| Crystal | Space group | Functional | Result |
|---|---|---|---|
| NiPt6Al2 intermetallic | Fmmm, No. 69 | r²SCAN | largest spin moment within a sphere 0.70 μB |
| thallium americium selenide TlAmSe2 | R-3m, No. 166 | r2SCAN+rVV10 | largest spin moment within a sphere 6.03 μB |
| Mn2FeRu intermetallic | F-43m, No. 216 | r²SCAN | largest spin moment within a sphere 3.72 μB |
| tantalum cobalt nitride Ta3CoN | P-1, No. 2 | r²SCAN | largest spin moment within a sphere 0.58 μB |
| magnesium zinc cobalt oxide Mg6ZnCoO8 | P4/mmm, No. 123 | r2SCAN+U | largest spin moment within a sphere 2.58 μB |
| manganese zinc aluminum carbide Mn4ZnAlC2 | P-6m2, No. 187 | r²SCAN | largest spin moment within a sphere 2.54 μB; mean spin splitting in the top 1 eV of filled states 0.028 eV; mean spin splitting in the bottom 1 eV of empty states 0.018 eV; largest spin polarisation of a current 0.0 %; best other order less best altermagnet 0.8 meV per magnetic atom |